* Ti6IrGa5 [Immm, no. 71]: r2SCAN D(EF) with spin-orbit interaction 0.62 per eV per atom
* BaFeAm2S5 [I4/mcm, no. 140]: r2SCAN D(EF) with spin-orbit interaction 0.91 per eV per atom
* Y2PtZn3 [Pmm2, no. 25]: r2SCAN D(EF) with spin-orbit interaction 0.56 per eV per atom, E_coh (SOC) 3.66 eV atom⁻¹
* Pd2AuSn4 [R-3m, no. 166]: r2SCAN D(EF) with spin-orbit interaction 0.34 per eV per atom
* Hf3Zr3FeAl2 [P-62m, no. 189]: r2SCAN D(EF) with spin-orbit interaction 0.95 per eV per atom, E_coh (SOC) 5.46 eV atom⁻¹
* Ir2TiGa [I4/mmm, no. 139]: r2SCAN D(EF) with spin-orbit interaction 0.25 per eV per atom
* low-temperature triclinic IrTe2: r2SCAN+rVV10 D(EF) with spin-orbit interaction 0.30 per eV per atom
* NpBeP [P63/mmc, no. 194]: r2SCAN D(EF) with spin-orbit interaction 0.37 per eV per atom